Q: What does r2SCAN with the gap of HSE06, with independent particles give for Ca₃Zr₂O₇ (Cmcm, #63)?
A: The highest principal long-wave refractive index is 1.96 and the energy of the single oscillator that stands for its dispersion is 9.5 eV.